Simulation summary

formula; space group; case; method; lowest q = 0 optical phonon frequency ν_opt (minus sign if imaginary) [cm⁻¹]
vulcanite copper monotelluride; -; -; optPBE-vdW; 63.20
tetragonal Ti-Nb-Au compound TiNbAu; P4/nmm; uniaxially strained by +0.8% along [100]; r²SCAN; 82.83
orthorhombic V-Mo compound V5Mo; Cmmm; -; PET-OMat-S (machine-learned potential); 145.1
monoclinic ZrSeTe; C2/m; uniaxially strained by -1.6% along [100]; rVV10; 62.56